Computed values

| compound | symmetry | case | theory | result |
|---|---|---|---|---|
| Au2Ag5 | No. 15 | - | r2SCAN, harmonic | high-to-low edge ratio of the lowest-lying vibrational band gap at the r2SCAN level (1 if no gap opens) 1; E_ZPE (r2SCAN) 18.6 meV per atom; phonon entropy at 298 K calculated with r2SCAN 315.7 J/(mol K) |
| Ta2La3N6 | No. 139 | - | r2SCAN, harmonic | high-to-low edge ratio of the lowest-lying vibrational band gap at the r2SCAN level (1 if no gap opens) 1.05; E_ZPE (r2SCAN) 56.3 meV per atom; phonon entropy at 298 K calculated with r2SCAN 272 J/(mol K) |
| Al2Pd | No. 225 | - | r2SCAN, harmonic | high-to-low edge ratio of the lowest-lying vibrational band gap at the r2SCAN level (1 if no gap opens) 1.19; E_ZPE (r2SCAN) 38.5 meV per atom; phonon entropy at 298 K calculated with r2SCAN 85.2 J/(mol K) |
| InYS3 | No. 62 | element: In | r2SCAN, harmonic | high-to-low edge ratio of the lowest-lying vibrational band gap at the r2SCAN level (1 if no gap opens) 1; E_ZPE (r2SCAN) 34.6 meV per atom; phonon entropy at 298 K calculated with r2SCAN 157.5 J/(mol K); indium mean force constant ⟨F⟩ calculated with r2SCAN 123 N/m; square root of the one-axis MSD of indium atoms at 0 K calculated with the r²SCAN functional 0.0396 Å; square root of the one-axis MSD of indium atoms at 298 K calculated with the r²SCAN functional 0.0936 Å |